{"formula": "TiVF8", "sg": "#123", "case": "element: V", "xc": "PBEsol+U+V (U and V by linear response)", "PBEsol+U+V band gap [eV]": 3.79}